Calculated properties

## YbIrF6 (Fm-3m)
r2SCAN results
modulus of the Yb atomic spin moment with SO coupling: 0.68 μ_B
total spin moment M_spin with spin–orbit coupling (SOC): 0.79 μB per formula unit

## Np2MnCuO8 (Cmmm)
r2SCAN results
modulus of the Cu atomic spin moment with SO coupling: 0.60 μ_B
modulus of the Mn atomic spin moment with SO coupling: 3.19 μ_B
modulus of the Np atomic spin moment with SO coupling: 1.26 μ_B
total spin moment M_spin with spin–orbit coupling (SOC): 5.81 μB per formula unit

## PtY2LiO6 (P2_1/c)
r2SCAN results
modulus of the Pt atomic spin moment with SO coupling: 0.19 μ_B

## V3Pd6Pt2 (P-1)
r2SCAN results
modulus of the V atomic spin moment with SO coupling: 1.51 μ_B

## FeAgFr2F6 (Fm-3m)
r²SCAN+U results
modulus of the Fe atomic spin moment with SO coupling: 4.08 μ_B

## CuPt9Rh2 (P4/mmm)
r2SCAN results
modulus of the Rh atomic spin moment with SO coupling: 0.16 μ_B

## PuTlLi2Cl8 (Cmmm)
r²SCAN+rVV10 results
modulus of the Pu atomic spin moment with SO coupling: 4.46 μ_B
total spin moment M_spin with spin–orbit coupling (SOC): 4.84 μB per formula unit

## Ta2CrO5N (Pmn2_1)
r²SCAN+U results
modulus of the Cr atomic spin moment with SO coupling: 2.45 μ_B

## La2NiIr4Sn3 (P-4m2)
r2SCAN results
modulus of the Ni atomic spin moment with SO coupling: 0.57 μ_B

## jamesonite (FePb4Sb6S14)
r2SCAN results
modulus of the Fe atomic spin moment with SO coupling: 3.36 μ_B

## HfTiAl2 (P4/mmm)
r2SCAN results
modulus of the Ti atomic spin moment with SO coupling: 0.68 μ_B

## TlMgS2O8 (R-3)
r2SCAN results
modulus of the Tl atomic spin moment with SO coupling: 0.21 μ_B

## UAgLi2Cl8 (P-1)
r²SCAN+U results
modulus of the U atomic spin moment with SO coupling: 1.02 μ_B
total spin moment M_spin with spin–orbit coupling (SOC): 0.93 μB per formula unit

## PuCrO3 (Pnma)
r²SCAN+U results
modulus of the Cr atomic spin moment with SO coupling: 2.36 μ_B
modulus of the Pu atomic spin moment with SO coupling: 4.27 μ_B

## Mn5Ti4Hf (P4/mmm)
r2SCAN results
modulus of the Hf atomic spin moment with SO coupling: 0.53 μ_B
modulus of the Ti atomic spin moment with SO coupling: 0.90 μ_B
total spin moment M_spin with spin–orbit coupling (SOC): 7.03 μB per formula unit

## Y4GaBi (C2/c)
r2SCAN results
modulus of the Y atomic spin moment with SO coupling: 0.30 μ_B
total spin moment M_spin with spin–orbit coupling (SOC): 2.81 μB per formula unit

## MnGaPa2O8 (C2/m)
r2SCAN results
modulus of the Mn atomic spin moment with SO coupling: 3.22 μ_B

## CrRbTe2 (P-3m1)
r²SCAN+rVV10 results
modulus of the Cr atomic spin moment with SO coupling: 3.24 μ_B

## ZrPa2Se6 (C2/m)
r²SCAN+rVV10 results
modulus of the Pa atomic spin moment with SO coupling: 0.77 μ_B

## SnCoO3 (R3c)
r²SCAN+U results
modulus of the Co atomic spin moment with SO coupling: 2.57 μ_B

## PuRb2O5 (P4/mmm)
r2SCAN results
modulus of the Pu atomic spin moment with SO coupling: 1.07 μ_B
modulus of the O atomic spin moment with SO coupling: 0.06 μ_B
total spin moment M_spin with spin–orbit coupling (SOC): 1.73 μB per formula unit

## Sr2UNpO6 (P21/c)
r²SCAN+U results
modulus of the U atomic spin moment with SO coupling: 1.57 μ_B
modulus of the Np atomic spin moment with SO coupling: 2.49 μ_B
total spin moment M_spin with spin–orbit coupling (SOC): 4.78 μB per formula unit

## PtPd2Rh2Fe4 (C2/m)
r2SCAN results
modulus of the Fe atomic spin moment with SO coupling: 3.30 μ_B
modulus of the Rh atomic spin moment with SO coupling: 0.87 μ_B
modulus of the Pd atomic spin moment with SO coupling: 0.35 μ_B
modulus of the Pt atomic spin moment with SO coupling: 0.42 μ_B
total spin moment M_spin with spin–orbit coupling (SOC): 15.49 μB per formula unit

## Ga2AuNiTe4 (I-4)
r²SCAN+rVV10 results
modulus of the Ni atomic spin moment with SO coupling: 0.65 μ_B